DFT results

When KCaTaS4 (space group P2_1/m) is calculated with r²SCAN+rVV10, the conduction-band density-of-states effective mass is 1.8 m_e, the CB effective density of states at room temperature is 5.9e+19 cm⁻³, the CB1–CB2 separation is 0.26 eV, the valence-band hole effective mass is 1.4 m_e, the hole DOS effective mass is 3.1 m_e and the valence band effective density of states Nv at room temperature is 1.4e+20 cm⁻³.